PBEsol+D3+SOC gives rhombohedral selenium (R-3) (at 1.5 GPa) an electron band mass of 0.34 m_0.
r2SCAN gives Rh3Cu2Ag2 (I4mm) a V/N of 14.1 A^3/atom.